Computed values

DD-r2SCANH with spin-orbit coupling run on ordered As₂Se₁.₅S₁.₅ (P2₁/m, #11) finished: Eg^dir − Eg (DD-r2SCANH) = 0.03 eV